Calculated properties

CS3Y4 (Cmmm)
functional: DFT-r2SCAN
interband ε_2 at 3 eV: 3.5
interband ε_2 at 5 eV: 4.8

BaCo2GeAs (I4mm)
functional: DFT-r2SCAN
largest magnetic moment from the spin density integrated over an atomic sphere: 1.02 μ_B
energy of the lowest competing magnetic order relative to the lowest altermagnetic order: -48 meV per magnetic atom

La2STe2 (Cmc2_1)
functional: r2SCAN+rVV10
density: 5.64 g cm⁻³
energy above the convex hull of competing phases: 40 meV per atom
atomization energy per atom: 5.36 eV per atom

C10H22MnN4O16P4 (P-1)
functional: DFT-HSE06
computed energy band gap: 4.76 eV

tetragonal WO3(001) covered by triclinic HfZrO4(001) [baddeleyite (001)]
functional: r2SCAN+rVV10
work of interfacial separation: 1.52 J m⁻²
smallest cross-interface atomic separation: 1.88 Å

Ti3Pt/3C-SiC(110) stack
functional: r2SCAN with HSE06 band edges
remark: this method failed its lab check
n-SBH: 0.00 eV
p-SBH: 2.22 eV

ordered NaTa0.5Nb0.5O3 (R3)
functional: DFT-r2SCAN
highest Γ-point phonon frequency of the simulation cell: 933.9 1/cm
formation energy referenced to the R3c phases of NaTaO3 and NaNbO3: 2.405 meV per atom

La2PdCu4Ge3 (P-4m2)
functional: DFT-r2SCAN
average QTAIM charge of La: 1.57 e
average QTAIM charge of Pd: -0.61 e
average QTAIM charge of Cu: -0.22 e
average QTAIM charge of Ge: -0.56 e

tau-manganese aluminum (P4/mmm), for T = 300 K
functional: DFT-r2SCAN
remark: metallic, and in good metals electrons carry most of the heat; the lattice part leaves out scattering by electrons, so may be too high
κ_e at 300 K (Wiedemann–Franz, PBEsol): 52 W/mK
κ_lat: 28 W/mK
isotopically pure lattice thermal conductivity: 28 W/mK
κ_lat (grain size 100 nm): 20 W/mK
lattice heat diffusivity: 10 mm²/s
C_V/V: 2.65 MJ/(m³ K)
heat-capacity-weighted anharmonic linewidth (% of frequency): 0.60

C28H18N4O2 (P-1)
functional: DFT-HSE06
computed energy band gap: 1.97 eV

NbV2O7 (Pa-3), (111) surface, ending in 3 O over V and, on the other side, ending in 3 O over 3 O and 3 V
functional: DFT-r2SCAN
average surface energy: 0.80 J m⁻²
average tensile surface stress (τ_11 + τ_22)/2: 0.4 N/m

AgAu5Zn4 (P4/mmm)
functional: DFT-r2SCAN
interband ε_2 at 3 eV: 8.4
interband ε_2 at 5 eV: 3.7

CoFeS4 (P2_1/c)
functional: DFT-r2SCAN
cobalt site moment: 1.10 μ_B
iron site moment: -0.09 μ_B

F7HIRb (P-1)
functional: DFT-r2SCAN
H quadrupolar coupling constant C_Q (absolute value): 0.138 MHz
frequency of the uppermost H NQR line: 0.104 MHz
I-site V_zz: -32.6 ×10²¹ V/m²
η_Q(I): 0.04
I quadrupolar coupling constant C_Q (absolute value): 542 MHz
frequency of the uppermost I NQR line: 162 MHz

AsBaCu (P6_3/mmc)
functional: HSE06 with spin–orbit coupling
intrinsic electrical conductivity divided by the relaxation time at 300 K: 0.19 ×10¹⁸ per Ω m s
intrinsic electrical conductivity divided by the relaxation time at 600 K: 1.3 ×10¹⁸ per Ω m s
intrinsic electrical conductivity divided by the relaxation time at 900 K: 3.4 ×10¹⁸ per Ω m s

BGa5P4Sb2 (P3m1)
functional: DFT-HSE06
electronic density of states near the Fermi level (within about 0.4 eV): 0.080 states/eV per atom

BFSe (P3m1)
functional: r2SCAN+rVV10
electron effective mass in the ab plane: 0.26 m_e
m_e*[001]: 22 m_e

SrCa2Zn6 (P6/mmm)
functional: DFT-r2SCAN
interband ε_2 at 3 eV: 3.9
interband ε_2 at 5 eV: 4.4

Ag2CuMg (I4/mmm)
functional: DFT-r2SCAN
elastic constant C11: 116 GPa
elastic constant C12: 86.5 GPa
elastic constant C13: 86.2 GPa
elastic constant C33: 104 GPa
elastic constant C44: 54.9 GPa
elastic constant C66: 52.0 GPa

CaCo3O13P3 (P2_1/m)
functional: DFT-HSE06
computed energy band gap: 2.32 eV

Au3NbTe4 (P-43m), Hf_{Nb}
functional: DFT-HSE06
E(0/−1) - E_VBM: 0.05 eV
E_CBM - E(0/−1): 1.52 eV

Nb4Mo3Ru (Pmmm), (011) surface, ending in half a plane of NbRu over NbMo
functional: DFT-r2SCAN
E_vac − E_F: 3.83 eV

Ge3Zr5 (P6_3/mcm), Sr_{Zr} (8-fold site), substitution level 1/20
functional: DFT-r2SCAN
energy of substitution: 2.90 eV

Hf2N6Ti3Zr (C2/m), at 3 GPa
functional: DFT-r2SCAN
lowest optical phonon frequency at Γ (imaginary shown as negative): 84.73 1/cm